First-principles data

| crystal | space group | method | density of states within about 0.4 eV of the Fermi level [states/eV per atom] |
|---|---|---|---|
| ordered Zr₂As₀.₅P₀.₅ | Imma | LDA | 0.608 |